crystal; symmetry; theory; Re εr at 633 nm wavelength; imaginary permittivity ε″ at 633 nm
CaCuAl2; Cmcm; r2SCAN; 0.62; 19
AlNi₆Nb; P4/mmm; r2SCAN; -9.2; 36
Ta₃MgS₆; P6₃22; r2SCAN; 12; 1.2
AgSrSb₂; Pnma; r2SCAN+rVV10; 3.0; 11